At the r2SCAN+rVV10 level, TlCdVO₄ (space group P2₁/m, No. 11) shows a density-of-states mass md* for holes of 2.3 mₑ, a Nv at 300 K of 8.7e+19 per cm³ and an energy separation between the two highest valence bands of 0.15 eV.

According to r2SCAN+rVV10, RbGe₂Cl₅ (space group Cmcm, No. 63) has a density-of-states mass md* for holes of 3.2 mₑ, a Nv at 300 K of 1.4e+20 per cm³ and an energy separation between the two highest valence bands of 0.00 eV.

According to r2SCAN+rVV10, TlNbH₂Cl₈ (space group P1̄, No. 2) has a density-of-states mass md* for holes of 5.0 mₑ, a Nv at 300 K of 2.8e+20 per cm³ and an energy separation between the two highest valence bands of 0.21 eV.

At the r2SCAN+rVV10 level, Pt(NO₃)₂ (space group P2₁/c, No. 14) shows a density-of-states mass md* for holes of 6.0 mₑ, a Nv at 300 K of 3.7e+20 per cm³ and an energy separation between the two highest valence bands of 0.07 eV.

At the r2SCAN+rVV10 level, In₂Sn₂S₅ (space group C2/m, No. 12) shows a density-of-states mass md* for holes of 0.37 mₑ, a Nv at 300 K of 5.6e+18 per cm³ and an energy separation between the two highest valence bands of 1.40 eV.